At the DFT-r2SCAN level, Sm2MgIrO6 (space group P2_1/c) shows a distance between the nearest iridium and oxygen atoms of 1.99 angstrom, a distance between the nearest magnesium and oxygen atoms of 2.03 angstrom and a distance between the nearest samarium and oxygen atoms of 2.32 angstrom.
According to DFT-r2SCAN, Ti3ZnGa4 (space group Pmna) has a distance between the nearest titanium and gallium atoms of 2.72 angstrom and a distance between the nearest zinc and gallium atoms of 2.76 angstrom.
According to DFT-r2SCAN, ZrRh2Cu (space group P4/mmm) has a distance between the nearest rhodium and copper atoms of 2.72 angstrom and a distance between the nearest zirconium and rhodium atoms of 2.72 angstrom.
According to DFT-r2SCAN, Sc3Au2Ga (space group P4/mmm) has a distance between the nearest scandium and gold atoms of 2.89 angstrom and a distance between the nearest scandium and gallium atoms of 2.91 angstrom.